Calculated properties

Within DFT-PBEsol, CdTlGaSe₂Te₂ [C2] is found to have a unit cell volume of 429.3 Å³ and a number of formula units Z of 2. Hf₂MnS₄ (hafnium manganese sulfide) [C2/m] was studied in SevenNet-l3i5 (machine-learned potential), where its unit cell volume equals 262.0 Å³ and its number of atoms in the cell equals 14.